## TiNbCAs (P-3m1), neutral C-on-As antisite, 32-atom cell
rev-vdW-DF2 results
density of states within about 0.4 eV of the Fermi level: 0.336 states/eV per atom